DFT results

double perovskite Ca$_{3}$WO$_{6}$, compare: structure by LDA against the same structure -> ΔE (LDA) relative to the lower-lying structure reported for this attempt 6 meV per atom
CaB$_{2}$O$_{4}$(I), compare: structure by LDA against the same structure -> ΔE (LDA) relative to the lower-lying structure reported for this attempt 59 meV per atom
LiGe in P4/mmm, tetragonal, compare: structure by LDA against the same structure -> ΔE (LDA) relative to the lower-lying structure reported for this attempt -3 meV per atom